DFT results

rhombohedral Y3Fe6CoNi2 in R-3m, rhombohedral was studied in r2SCAN+SOC, where its cobalt orbital moment m_orb for S ∥ c equals 0.063 Bohr magnetons, its nickel orbital moment m_orb for S ∥ c equals 0.038 Bohr magnetons, its Co orbital moment for magnetization along the a axis equals 0.065 Bohr magnetons and its Ni orbital moment for magnetization along the a axis equals 0.060 Bohr magnetons.

orthorhombic LuFeB4 in Pbam, orthorhombic was studied in r2SCAN+SOC, where its iron orbital moment m_orb for S ∥ c equals 0.044 Bohr magnetons.